{"formula": "Pbcn Mo2C(010) on P63mc GaN(10-10)", "xc": "r2SCAN+rVV10", "shortest distance across [Å]": 2.00, "interface dipole [eV]": 0.35}
{"formula": "I4/mcm Zr2Ni(101) on I4/mmm Bi2O2Te(101)", "xc": "r2SCAN+rVV10", "shortest distance across [Å]": 1.91}
{"formula": "Pt(100) on a NaI(100) substrate", "xc": "r2SCAN+rVV10", "shortest distance across [Å]": 2.68, "interface dipole [eV]": 2.37}
{"formula": "Pd(111) on a GaTe(20-1) substrate", "xc": "r2SCAN+rVV10", "shortest distance across [Å]": 2.57, "interface dipole [eV]": 1.02}
{"formula": "Ti(10-10) on a SnO2(101) substrate", "xc": "r2SCAN+rVV10", "shortest distance across [Å]": 1.93, "interface dipole [eV]": -1.56}
{"formula": "Ni3Sn4(001) on a ScAlN2(110) [wurtzite (10-10)] substrate", "xc": "r2SCAN+rVV10", "shortest distance across [Å]": 1.90, "interface dipole [eV]": 1.44}
{"formula": "Pd5B2(100) on a ZrSe3(001) substrate", "xc": "r2SCAN+rVV10", "shortest distance across [Å]": 2.46, "interface dipole [eV]": -0.76}
{"formula": "NbP(101) on an InN(10-10) substrate", "xc": "r2SCAN+rVV10", "shortest distance across [Å]": 1.76, "interface dipole [eV]": 0.20}
{"formula": "Au(110) on a BaMgF4(010) substrate", "xc": "r2SCAN+rVV10", "shortest distance across [Å]": 2.52, "interface dipole [eV]": 0.749}
{"formula": "Sm2O2S(01-11) on a Si(100) substrate", "xc": "r2SCAN+rVV10", "shortest distance across [Å]": 1.71, "interface dipole [eV]": -2.10}
{"formula": "Sn(110) on an YSF(10-10) substrate, coincidence cell 3", "xc": "r2SCAN+rVV10", "shortest distance across [Å]": 2.76, "interface dipole [eV]": 0.0509}
{"formula": "MgAg(100) on a c-BN(110) substrate", "xc": "r2SCAN+rVV10", "shortest distance across [Å]": 2.15, "interface dipole [eV]": -0.795}
{"formula": "MoP(10-10) on a Cu2MgSiS4(110) substrate", "xc": "r2SCAN+rVV10", "shortest distance across [Å]": 2.25, "interface dipole [eV]": 0.77}
{"formula": "PtGe(001) on a LiF(100) substrate", "xc": "r2SCAN+rVV10", "shortest distance across [Å]": 2.85, "interface dipole [eV]": 0.555}
{"formula": "Cu3TaS4(110) on a SiC2N4(110) substrate", "xc": "r2SCAN+rVV10", "shortest distance across [Å]": 1.91}
{"formula": "Pm-3m RuAl(110) on Cmc21 Rb2Se3(110)", "xc": "r2SCAN+rVV10", "shortest distance across [Å]": 2.39, "interface dipole [eV]": 1.04}